Computed values

At the r²SCAN level, Ca2NiPt4Ga3 (space group P-4m2) shows a plasma frequency of 3.48 eV, a rms Fermi velocity of 4.11 ×10⁵ m/s, a resistivity times mean free path of 17.9 ×10⁻¹⁶ Ω m², a lowest plasma frequency of 2.85 eV, a highest plasma frequency of 3.76 eV and a resistivity times mean free path along best axis of 16.0 ×10⁻¹⁶ Ω m².

According to r²SCAN, AlCV3 (space group Pnma, No. 62) has a plasma frequency of 2.09 eV, a rms Fermi velocity of 1.66 ×10⁵ m/s, a resistivity times mean free path of 21.1 ×10⁻¹⁶ Ω m², a lowest plasma frequency of 1.42 eV, a highest plasma frequency of 2.65 eV and a resistivity times mean free path along best axis of 14.6 ×10⁻¹⁶ Ω m².

At the r²SCAN level, a neutral Be self-interstitial in BeHg6Te7 (space group R3, No. 146) (28-atom supercell, elemental reference states) (remark: doubtful: it includes the strain energy of another functional's geometry) shows a defect formation energy of 1.3 eV.

At the r²SCAN shifted to the HSE06 gap level, F5OSn2 (space group C2/m, No. 12) shows a refractive index at long wavelengths of 1.67, an electronic permittivity of 2.80, a refractive index at 589 nm of 1.71, a birefringence at long wavelengths of 0.055, a birefringence at 589 nm of 0.066 and a Abbe number of 24.

According to HSE06, the (11-20) surface plane of Al6Ca10Ge9 (space group R-3m, No. 166) (Ca-terminated, with Ge beneath, from the bulk band edges) has a surface electron affinity of 3.3 eV.

At the r²SCAN+rVV10 level, a film of tungsten (110) on ruthenium diboride (110) (ruthenium diboride type) shows a spacing of 1.76 Å.

At the r²SCAN level, CoGeNO (space group P4/mmm, No. 123) shows a states at the Fermi level of 0.21 per eV per atom.

According to optB86b-vdW, half-Heusler titanium nickel stannide (space group F-43m, No. 216) has an elastic constant C33 of 232 GPa, an elastic constant C44 of 67.8 GPa and an elastic constant C66 of 67.8 GPa.

According to GGA-PBEsol, ClEuF (space group P4/nmm, No. 129) has a lowest optical phonon at the zone centre (negative if imaginary) of 78.54 cm⁻¹.

According to r²SCAN, Ga8Pd2Pt3 (space group Cmmm, No. 65) has a volume of 17 Å³/atom.

At the r²SCAN+rVV10 level, a film of silver (111) on lanthanum scandate (100) (orthorhombic perovskite type) (remark: this method failed a lab check: a work of adhesion's change between two substrates) shows a work of separation of 0.870 J/m², a work of adhesion (at most twice the metal's surface energy) of 0.874 J/m² and a contact angle of 107 degrees.

According to r²SCAN+rVV10, P3ScSr3 (space group Pnma, No. 62) (at T = 600 K) has a cubic forces at classical thermal displacements percent of harmonic of 25, a four phonon percent of heat carrying phonons scattering of 12 and a tunnelling percent of conductivity of 21.

At the r²SCAN+SOC level, conduction electrons in O2SSr2TeZn2 (space group P3m1, No. 156) (remark: The undoped crystal's own electrons and holes change the coefficient by 10 μV/K or more up to 10¹⁸ per cm³ at 900 K, and the second set's often at heavier doping and lower temperature too. Those values hang on the gap, and on giving electrons and holes the same relaxation time. r2SCAN usually makes a gap too narrow. HSE06 gives these bands a gap of 1.30 eV) shows a Seebeck coefficient at 600 K (doping 1e+18 per cm³) of -446 μV/K, a Seebeck coefficient at 600 K (doping 1e+19 per cm³) of -254 μV/K and a Seebeck coefficient at 600 K (doping 1e+20 per cm³) of -94 μV/K.

At the MACE-MPA-0 (machine-learned potential) level, antiperovskite AgMn3N (remark: not the ground state) shows a lowest optical phonon at the zone centre (negative if imaginary) of 147.2 cm⁻¹.

According to r²SCAN, InMg2Pd2Sc5 (space group P4/mbm, No. 127) has a states at the Fermi level of 0.73 per eV per atom.

At the HISS level, BaO9Si4 (space group C2, No. 5) shows a calculated smallest direct gap of 7.113 eV, a hole mass (harmonic mean over directions) of 1.943 m_e, a shear modulus (Hill average) of 66.40 GPa, a Young's modulus (Hill average) of 175.7 GPa, a Poisson's ratio (Hill average) of 0.323 and a longitudinal speed of sound in a polycrystal of 7.813 km/s.